Simulation summary

- CuAu5Zn4 in P4/mmm, No. 123: r2SCAN bulk modulus B0 140 GPa
- BiInS2 in C2/m, No. 12, hole carriers: r2SCAN with spin–orbit coupling (remark: The undoped crystal's own electrons and holes change the coefficient by 10 μV/K or more up to 10²⁰ per cm³ at 300 K, up to 10²⁰ at 600 K and up to 10²⁰ at 900 K, and the second set's often at heavier doping and lower temperature too. Those values hang on the overlap, and on giving electrons and holes the same relaxation time. r2SCAN can close a real gap. HSE06 gives these bands no gap) S at carrier concentration 1e+18 cm⁻³ and T = 600 K 20 μV K⁻¹, S at carrier concentration 1e+19 cm⁻³ and T = 600 K 21 μV K⁻¹, S at carrier concentration 1e+20 cm⁻³ and T = 600 K 27 μV K⁻¹, S at carrier concentration 1e+21 cm⁻³ and T = 600 K 15 μV K⁻¹
- Na2AgAsO4 in Pmn2_1, No. 31: r2SCAN average electron effective mass 0.42 m₀
- perovskite LaScO3, +0.8% biaxial strain in the (001) plane: r2SCAN distance from Sc to its farthest first-shell neighbor 2.122 Å, lattice strain Δd/d0 of the (001) planes -0.650 %
- TiNiCuAl in Imm2, No. 44: r2SCAN Debye temperature ΘD from the average sound velocity 475.1 K
- Ni4CuGa3 in P4/mmm, No. 123: r2SCAN Re(ε) at 633 nm -5.1, imaginary relative permittivity (2nk) at 633 nm 13
- Cs3Cu2NpBr9 in P-3m1, No. 164: r2SCAN+U+rVV10 hull distance 50 meV atom⁻¹, volumetric mass density 5.04 g cm⁻³
- GdPtSi in I4_1md, No. 109: r2SCAN density of electronic states at εF 0.52 per eV per atom
- Mg8Hg4Zn3BeS16 in I-4m2, No. 119: r2SCANh ΔHf -1.16 eV per atom
- La2ONCl in C2/m, No. 12: r2SCAN hull distance 32 meV atom⁻¹, E_coh per atom 6.04 eV per atom, volumetric mass density 5.18 g cm⁻³
- La2C in Cmce, No. 64: r2SCAN+rVV10 area-normalized exfoliation energy 69.4 meV Å⁻², energy cost per atom of exfoliating a layer 278 meV atom⁻¹, density of states D(EF) of the free-standing layer 0.59 per eV per atom, monolayer work function 3.29 eV, net moment μ_net of the free-standing layer 0.65 μB per formula unit
- interface of KTa0.5Nb0.5O3 with BaTiO3 on a (001) BaTiO3 substrate: a dielectric-dependent hybrid with spin–orbit coupling (remark: this method failed a lab check: barrier for electrons) conduction band offset of the second layer with respect to the first layer 0.133 eV